Crystal & Symmetry & System & Method & Result \\
\hline
AgPt$_9$Pd$_2$ & P4/mmm & - & DFT-r2SCAN & energy above hull 17 meV/atom; cohesive energy 5.20 eV/atom; states at Fermi level 1.41 per eV per atom; unenhanced Sommerfeld coefficient 40.0 mJ/(mol K²); density 18.77 g/cm³; formation energy with spin-orbit coupling -0.015 eV/atom \\
GaCo$_2$Ge & Fm$\bar{3}$m & (110) surface plane, slab thickness = 4.0 Å & PBEsol+DMFT & electronic heat capacity coefficient γ 22.532 mJ/(mol K²) \\
Ni3Co & P63/mmc & -1.2% biaxial strain in the (0001) plane & PBEsol+DMFT & electronic heat capacity coefficient γ 87.68 mJ/(mol K²) \\
Ag$_4$Sc$_4$La$_5$ & I4/m & - & DFT-r2SCAN & energy above hull 48 meV/atom; cohesive energy 3.76 eV/atom; states at Fermi level 0.81 per eV per atom; unenhanced Sommerfeld coefficient 24.7 mJ/(mol K²); density 5.94 g/cm³ \\
Fe$_4$VZr$_3$ & P4/mmm & - & DFT-r2SCAN & energy above hull 142 meV/atom; cohesive energy 5.06 eV/atom; states at Fermi level 0.71 per eV per atom; unenhanced Sommerfeld coefficient 13.36 mJ/(mol K²); density 7.21 g/cm³ \\
Ag$_3$F$_4$ & R$\bar{3}$m & - & r2SCAN+rVV10 & energy above hull 100 meV/atom; cohesive energy 3.02 eV/atom; states at Fermi level 0.90 per eV per atom; unenhanced Sommerfeld coefficient 14.91 mJ/(mol K²); density 6.62 g/cm³ \\
Pt$_3$Mn$_2$Sr & P6/mmm & - & DFT-r2SCAN & energy above hull 75 meV/atom; cohesive energy 4.95 eV/atom; states at Fermi level 0.53 per eV per atom; unenhanced Sommerfeld coefficient 7.56 mJ/(mol K²); density 11.54 g/cm³; formation energy with spin-orbit coupling -0.708 eV/atom \\
CaPtH₆ & F4̄3m, cubic & - & r2SCAN, harmonic & ratio of the lowest phonon gap's upper edge to its lower (1 if there is no gap) by r2SCAN 1.64; zero-point energy by r2SCAN 169.2 meV per atom; vibrational entropy at 298 K by r2SCAN 106.4 J/(mol K) \\
Hf5Mn4Al & P4/mmm & - & DFT-r2SCAN & energy above hull 117 meV/atom; cohesive energy 4.93 eV/atom; states at Fermi level 0.68 per eV per atom; unenhanced Sommerfeld coefficient 15.9 mJ/(mol K²); density 11.2 g/cm³; formation energy with spin-orbit coupling -0.113 eV/atom \\
Co$_2$W & Fd$\bar{3}$m & - & PBEsol+DMFT & electronic heat capacity coefficient γ 17.313 mJ/(mol K²) \\
YAuAl & P-62m & - & DFT-r2SCAN & energy above hull 12 meV/atom; cohesive energy 4.58 eV/atom; states at Fermi level 0.52 per eV per atom; unenhanced Sommerfeld coefficient 3.63 mJ/(mol K²); density 8.32 g/cm³; formation energy with spin-orbit coupling -0.911 eV/atom \\
Ti$_7$SiN$_8$ & Fm$\bar{3}$m & - & DFT-r2SCAN & isochoric heat capacity (50 K) 16 J/(mol K); isochoric heat capacity (100 K) 86 J/(mol K); isochoric heat capacity (200 K) 218 J/(mol K); isochoric heat capacity (298 K) 291 J/(mol K); isochoric heat capacity (600 K) 366 J/(mol K); isochoric heat capacity (1000 K) 387 J/(mol K) \\